CaVO$_{2}$ (No. 166) / r²SCAN+U / Pugh's ratio B/G: 1.51 / longitudinal sound velocity: 7.95 km s⁻¹ / shear wave velocity: 4.71 km s⁻¹ / average sound velocity: 5.22 km s⁻¹ / θ$_{Debye}$: 686 K / minimum lattice thermal conductivity: 1.9 W/m·K
ScHfSn4 (Amm2) / r²SCAN (remark: metallic, and in good metals electrons carry most of the heat) / Pugh's ratio B/G: 1.69 / longitudinal sound velocity: 4.13 km s⁻¹ / shear wave velocity: 2.38 km s⁻¹ / average sound velocity: 2.64 km s⁻¹ / θ$_{Debye}$: 276 K / minimum lattice thermal conductivity: 0.61 W/m·K
C$_{8}$H$_{24}$Cu$_{5}$N$_{34}$ (No. 2) / r²SCAN+rVV10 / Pugh's ratio B/G: 2.31 / longitudinal sound velocity: 3.50 km s⁻¹ / shear wave velocity: 1.84 km s⁻¹ / average sound velocity: 2.05 km s⁻¹ / θ$_{Debye}$: 284 K / minimum lattice thermal conductivity: 0.86 W/m·K
Pd$_{6}$CuAs (No. 139) / r²SCAN (remark: metallic, and in good metals electrons carry most of the heat) / Pugh's ratio B/G: 4.08 / longitudinal sound velocity: 4.54 km s⁻¹ / shear wave velocity: 1.95 km s⁻¹ / average sound velocity: 2.21 km s⁻¹ / θ$_{Debye}$: 270 K / minimum lattice thermal conductivity: 0.79 W/m·K
TiRhIrSn (No. 119) / r²SCAN (remark: metallic, and in good metals electrons carry most of the heat) / Pugh's ratio B/G: 2.37 / longitudinal sound velocity: 5.29 km s⁻¹ / shear wave velocity: 2.75 km s⁻¹ / average sound velocity: 3.08 km s⁻¹ / θ$_{Debye}$: 367 K / minimum lattice thermal conductivity: 0.96 W/m·K
MgPd$_{2}$Si$_{2}$ (No. 69) / r²SCAN (remark: metallic, and in good metals electrons carry most of the heat) / Pugh's ratio B/G: 5.67 / longitudinal sound velocity: 5.07 km s⁻¹ / shear wave velocity: 1.92 km s⁻¹ / average sound velocity: 2.17 km s⁻¹ / θ$_{Debye}$: 255 K / minimum lattice thermal conductivity: 0.77 W/m·K
Ba$_{4}$Fe$_{3}$O$_{10}$ (No. 139) / r²SCAN+U (remark: metallic, and in good metals electrons carry most of the heat) / Pugh's ratio B/G: 1.86 / longitudinal sound velocity: 5.73 km s⁻¹ / shear wave velocity: 3.21 km s⁻¹ / average sound velocity: 3.57 km s⁻¹ / θ$_{Debye}$: 446 K / minimum lattice thermal conductivity: 1.2 W/m·K
Fe$_{2}$ZnGa (No. 123) / r²SCAN (remark: metallic, and in good metals electrons carry most of the heat) / Pugh's ratio B/G: 3.21 / longitudinal sound velocity: 4.95 km s⁻¹ / shear wave velocity: 2.32 km s⁻¹ / average sound velocity: 2.62 km s⁻¹ / θ$_{Debye}$: 333 K / minimum lattice thermal conductivity: 0.98 W/m·K
Mg$_{5}$NiO$_{6}$ (No. 12) / r²SCAN+U / Pugh's ratio B/G: 1.33 / longitudinal sound velocity: 9.18 km s⁻¹ / shear wave velocity: 5.63 km s⁻¹ / average sound velocity: 6.21 km s⁻¹ / θ$_{Debye}$: 881 K / minimum lattice thermal conductivity: 2.6 W/m·K
Ca$_{2}$BiNiO$_{6}$ (No. 11) / r²SCAN+U / Pugh's ratio B/G: 2.57 / longitudinal sound velocity: 5.73 km s⁻¹ / shear wave velocity: 2.90 km s⁻¹ / average sound velocity: 3.25 km s⁻¹ / θ$_{Debye}$: 420 K / minimum lattice thermal conductivity: 1.2 W/m·K
Sc$_{2}$RhAu (No. 123) / r²SCAN (remark: metallic, and in good metals electrons carry most of the heat) / Pugh's ratio B/G: 3.55 / longitudinal sound velocity: 4.47 km s⁻¹ / shear wave velocity: 2.02 km s⁻¹ / average sound velocity: 2.28 km s⁻¹ / θ$_{Debye}$: 259 K / minimum lattice thermal conductivity: 0.69 W/m·K
Ni$_{21}$InB$_{20}$ (No. 221) / r²SCAN (remark: metallic, and in good metals electrons carry most of the heat) / Pugh's ratio B/G: 2.23 / longitudinal sound velocity: 7.12 km s⁻¹ / shear wave velocity: 3.77 km s⁻¹ / average sound velocity: 4.22 km s⁻¹ / θ$_{Debye}$: 614 K / minimum lattice thermal conductivity: 1.9 W/m·K